Calculated properties

YTe (Pm-3m) | PBEsol | net moment: 0.20 μB per atom